First-principles data

Formula	Symmetry	Case	Theory	Remark	Result	experiment
trigonal TaVCSe2	#156	+1.5% (11-20) biaxial strain	r2SCAN+D3(BJ)	-	mean density of states in a window of roughly ±0.2 eV centred on EF 0.227 states/eV per atom; ΔE vs. the undeformed cell 3.891 meV/atom; average in-plane stress (tensile positive) 2.483 GPa	-
monoclinic Zn6Ru2Ge	#12	-	r2SCAN	-	resistivity × MFP, worst axis 34.1 ×10⁻¹⁶ Ω m²	-
SrHgAs2O7	P-1	-	r2SCAN	-	2p orbital population per O atom (occupied states) 5.0; occupied O 2p band centre relative to the VBM -2.62 eV	-
triclinic WTe3O12	#2	-	HSE06	-	computed electronic band gap Eg with SOC included 3.52 eV	-
monoclinic Mg6SeS5	#12	Cr on the Mg site, 4i site at (0.26, 0, 0.75)	r2SCAN with HSE06 band edges	-	trap level Et − Ev (+/0) 1.93 eV; trap depth Ec − Et (+/0) 1.60 eV; trap level Et − Ev (0/−) 3.06 eV; trap depth Ec − Et (0/−) 0.48 eV	-
crystalline Ni3Mo/a-ZrO2 interface, with 4.5 interfacial O atoms per nm²	-	-	r2SCAN with HSE06 band edges	a learned potential made the glass; doubtful	EF − Ev at the interface 3.33 eV	-
rhombohedral AlTe	#166	-1.5% (0001) biaxial strain	r2SCAN+D3(BJ)	-	unit-cell edge length a 4.030 Å; lattice parameter c 26.14 Å; theoretical density 4.188 g/cc; mean nearest-neighbor separation 2.601 Å; minimum first-shell distance around Al 2.544 Å; first-shell Al bond distance (max.) 2.658 Å	-
Ni10GeB3	Fm-3m	-	r2SCAN	-	real part of the relative permittivity at 633 nm -2.0; imaginary part of the dielectric function at 633 nm 22	-
triclinic In2SiS3	#2	-	r2SCAN+rVV10 and r2SCAN	-	electron Fröhlich coupling constant 1.73; polaronic binding energy of a conduction electron 33 meV; e⁻ polaron eff. mass 0.65 m₀; Frohlich coupling strength for holes 1.77; hole polaron binding energy 34 meV; polaron mass for holes 0.74 m₀	-
tetragonal Ru4MnHf5	#123	-	r2SCAN	-	Mn-projected spin moment magnitude from a calculation with spin-orbit coupling 0.22 Bohr magnetons; total ms (with SOC) 0.12 μB per formula unit	-
AgIn5Te8	P-42m	-	r2SCAN with spin–orbit coupling	The undoped crystal's own electrons and holes change the coefficient by 10 μV/K or more up to 10¹⁸ per cm³ at 600 K and up to 10¹⁹ at 900 K, and the second set's often at heavier doping and lower temperature too. Those values, of which some even have their sign reversed, hang on the gap, and on giving electrons and holes the same relaxation time. r2SCAN usually makes a gap too narrow. HSE06 gives these bands a gap of 0.90 eV	electrical conductivity per relaxation time σ/τ of the undoped material at 300 K 9.1e-06 ×10¹⁸ per Ω m s; electrical conductivity per relaxation time σ/τ of the undoped material at 600 K 0.011 ×10¹⁸ per Ω m s; electrical conductivity per relaxation time σ/τ of the undoped material at 900 K 0.16 ×10¹⁸ per Ω m s	-
tetragonal PbRhIrSc3	#99	-	PBEsol	-	mean density of states in a window of roughly ±0.4 eV centred on EF 0.554 states/eV per atom; configurational energy relative to the ordered I4/mmm structure containing 100% unlike pairs 5.416 meV/atom	-
ZrMn4Al	F-43m	-	r2SCAN	-	mean atoms-in-molecules (AIM) charge on Zr 1.30 e; mean atoms-in-molecules (AIM) charge on Mn -0.41 e; mean atoms-in-molecules (AIM) charge on Al 0.33 e	-
monoclinic CdNaRbO2	#15	-	AFQMC on cohesion (with the RPA's size correction)	-	AFQMC cohesive energy 3.03 eV/atom; fraction of the cohesive energy due to electron correlation 52 %	-
amorphous Hf0.5Mg0.26Al0.24O0.648N0.648	-	-	r2SCAN+rVV10	a learned potential made the glass	mass per unit volume 7.08 g/cc	-
hexagonal GaCa6N5	#193	Ca-on-Ga antisite defect, under the most favorable growth conditions for the defect	r2SCAN with HSE06 band edges	-	formation energy in the +2 charge state with the Fermi level at the valence band maximum 1.71 eV; formation energy in the +1 charge state with the Fermi level at the valence band maximum 2.91 eV; formation energy in the 0 charge state with the Fermi level at the valence band maximum 3.31 eV; formation energy in the -1 charge state with the Fermi level at the valence band maximum 4.13 eV	-
orthorhombic Al2Ba3As4 (101) surface	#62	terminated by 2 Ba over BaAs	r2SCAN+rVV10	-	surface formation energy 0.7 J m-2	-
monoclinic IrRu5Nb6	#8	-	r2SCAN	-	formation energy from the elements -0.4 eV/atom	-
monoclinic RuFeO4	#14	600 K	r2SCAN+U	-	phonon thermal conductivity (κph) 7.5 W/(m K); phonon thermal conductivity of the isotopically pure crystal 7.5 W/(m K); lattice thermal conductivity at a crystallite size of 100 nm 5.6 W/(m K); lattice thermal diffusivity 2.1 mm²/s; ρc_v 3.63 MJ/(m³ K); heat-capacity-weighted mean anharmonic linewidth relative to frequency (%) 3.8	-
tetragonal AgInS2(101)/tetragonal CuInSe2(101) heterostructure	-	-	r2SCAN+rVV10 with dielectric-dependent hybrid r2SCAN band edges	not checked against measurements	valence band offset Ev(AgInS2) − Ev(CuInSe2) -0.78 eV; conduction band offset Ec(AgInS2) − Ec(CuInSe2) 0.20 eV	-
monoclinic Bi2Te2Se	#11	-	r2SCAN shifted to the HSE06 gap with spin–orbit coupling	-	computed blueshift of the absorption onset from the bandgap 0.27 eV; direct-transition absorption onset at α = 10 × 10⁴ cm⁻¹ 0.81 eV; direct absorption coefficient at 589 nm 64 per μm; ideal PCE at 0.5 μm absorber thickness (direct transitions only) 3.5 %	-
monoclinic NbPdI6	#12	-	r2SCAN+rVV10	-	electron density-of-states effective mass 1.7 m₀; effective density of states in the conduction band at 300 K 5.7e+19 per cm³; separation between the lowest conduction band and the next one of the same spin 0.15 eV; hole effective mass 3.2 m₀; hole DOS mass mdh 5.7 m₀; valence-band effective DOS at 300 K 3.4e+20 per cm³	-
tetragonal SnMgTh	#139	-	r2SCAN	-	resistivity × MFP, worst axis 54.4 ×10⁻¹⁶ Ω m²	-
Fe2P2O7	C2/m	-	r2SCAN+U	-	splitting between the top valence band and the next same-spin band 0.00 eV	-
rhombohedral Ga4Co5Fe	#166	wavelength: 555, thickness: 200	r2SCAN	-	minimum ħω_p over polarizations 0.45 eV; median-to-maximum ratio of the plasma frequencies along the three principal axes 1; spectral reflectance at 555 nm 59 %; localized surface plasmon resonance quality factor −ε1/ε2 at 555 nm 0.20; lightness L* 80.1; colour coordinate a* -5	-
monoclinic SnHgAg2Se2S2	#5	-	r2SCAN+rVV10	-	wavenumber shift per unit pressure of the highest-lying mode 10.5 cm-1/GPa; −d ln ω_max/d ln V 1.30; minimum phonon Gruneisen parameter with a low-frequency cutoff of 50 cm-1 -0.7; K0 41 GPa	-
LiCa2AlO4	I-42m	-	PBEsol	-	lowest optical phonon frequency at Γ (imaginary shown as negative) -50.17 cm-1; ⟨ε∞⟩ 3.165; long-wavelength index of refraction (isotropic average) 1.779; birefringence (ne − no) 0.034	-
monoclinic ordered ScZr0.5Ti0.5N2	#10	-	r2SCAN	-	K0 243 GPa	-
tetragonal Rh3NbTi2 (110) surface	#123	8.2 Å thin film	PBEsol	-	computed electronic band gap 0.0 eV	-
ordered Hf0.5Zr0.5O2	#115	Zr interstitial	HSE06	further charges may be stable	trap level Et − Ev (+/0) 4.49 eV; trap depth Ec − Et (+/0) 1.47 eV	-
rhombohedral Zn5Mg	#155	-	r2SCAN	-	electron-phonon resistivity at 300 K 11 μΩ-cm	Zn5Mg (phase not stated): resistivity 23.697 μΩ cm (polycrystal, 313 K, electrical conductivity, deformed sample)
tetragonal AlGa2As3	#119	-1% (001) biaxial strain	r2SCAN	-	atomic volume 23 Å³ per atom	-